Q: What does r²SCAN give for ZrTa$_{3}$ (No. 65)?
A: The bulk modulus B is 161 GPa.

Task: estimate the r²SCAN result for In$_{2}$GaN$_{3}$ (No. 36).
Answer: bulk modulus B 157 GPa

Q: What does r²SCAN give for Y$_{2}$Rh$_{2}$Sn (No. 15)?
A: The bulk modulus B is 109 GPa.

Task: estimate the r²SCAN result for NaTm(SO$_{4}$)$_{2}$ (No. 11).
Answer: bulk modulus B 42 GPa